Computed values

Within r2SCAN+D3(BJ), Hf2PtSe4Te2 in Cm (remark: doubtful) is found to have an average electron effective mass of 1.56 m_e. monoclinic Ti3Br7Cl in Cm, No. 8 was studied in r2SCAN+U+rVV10, where its average electron effective mass equals 3.90 m_e. Within r²SCAN, monoclinic Sr2SnF8 in Cm, No. 8 is found to have an average electron effective mass of 0.84 m_e. monoclinic Pb4Cd2Se3Te3 in Cm, No. 8 was studied in HSE (remark: doubtful), where its average electron effective mass equals 0.21 m_e. orthorhombic Lu3NbO7 in Cmcm, No. 63 was studied in HLE16 (remark: doubtful), where its average electron effective mass equals 1.93 m_e. Within r2SCAN+rVV10, meyerhofferite (CaB3O3(OH)5·H2O) is found to have an average electron effective mass of 0.62 m_e. Na3Li2TcO6 in C2/m was studied in r²SCAN, where its average electron effective mass equals 2.20 m_e. CrVO4-type InVO4 was studied in MVS, where its average electron effective mass equals 2.77 m_e. Within r²SCAN, rhombohedral Mg2CdIO6 in R3, No. 146 is found to have an average electron effective mass of 1.10 m_e. orthorhombic Li3AuI4 in Amm2, No. 38 (using the Li3AgI4 cell parameters) was studied in HSE, where its average electron effective mass equals 0.27 m_e. Within r²SCAN, La2MoWN6 in R3 (on the lattice of Lu2MoWN6) is found to have an average electron effective mass of 0.65 m_e. Within r2SCAN+rVV10, monoclinic C3H6NNaO4 in P2_1/c, No. 14 is found to have an average electron effective mass of 8.10 m_e.